{"formula": "calcite CaCO3", "sg": "R-3c", "experimental value": "cohesive energy 2849.3 kJ/mol (298.15 K, enthalpy of atomisation at 298 K), density 2.7 g/cm³ (calcite)", "xc": "r²SCAN", "energy above the hull (EAH) [meV per atom]": 0.0, "crystal binding energy relative to isolated atoms [eV/atom]": 6.08, "mass per unit volume [g/cm^3]": 2.71}
{"formula": "Fm-3m SrF2(111) on P-3m1 Ge2Sb2Te5(0001), fit 2", "xc": "r2SCAN+rVV10", "work of separation [J/m²]": 0.231, "shortest interfacial contact distance [Å]": 3.06, "interface dipole Δ [eV]": 0.0403}
{"formula": "Ge(111) contacted by ZrW2", "xc": "r²SCAN", "specific interfacial energy [J/m²]": 0.24}
{"formula": "antimony oxysulfide", "sg": "C2/m", "xc": "r2SCAN+rVV10 and r2SCAN", "ν of the strongest IR band [cm^-1]": 566, "maximum IR mode intensity [km/mol]": 1000, "total infrared intensity [km/mol]": 4738, "highest longitudinal-optic (LO) polar mode frequency [cm^-1]": 625}
{"formula": "W2V2S5Te3", "sg": "P3m1", "case": "neutral Cu interstitial, 36-atom cell, from the pure elements", "xc": "r2SCAN+rVV10", "remark": "doubtful: it includes the strain energy of another functional's geometry", "E_f [eV]": -0.4}
{"formula": "InSiS3", "sg": "C2/m", "case": "sheet, 2 layers", "xc": "r2SCAN+D3(BJ)", "cleavage energy [J/m²]": 0.3}
{"formula": "VCrGa", "sg": "C2/m", "xc": "r²SCAN", "absolute value of the nuclear quadrupole coupling constant of chromium [MHz]": 4.10, "highest nuclear quadrupole resonance frequency of chromium [MHz]": 2.29, "Vzz(Ga) [×10²¹ V/m²]": 5.63, "gallium electric field gradient (EFG) asymmetry parameter": 0.00, "absolute value of the nuclear quadrupole coupling constant of gallium [MHz]": 23.3, "highest nuclear quadrupole resonance frequency of gallium [MHz]": 11.6}
{"formula": "R-3m KPrS2(10-14) on P2/c ScTaO4(110)", "xc": "r2SCAN+rVV10", "work of separation [J/m²]": 0.72, "shortest interfacial contact distance [Å]": 2.22, "interface dipole Δ [eV]": -0.34}